Crystal	Symmetry	Functional	ω_p (maximum over directions) [eV]	Difference between the maximum and minimum plasma frequencies [eV]
rhombohedral Ag2Sr3	R-3, rhombohedral	r²SCAN+rVV10	2.77	0.62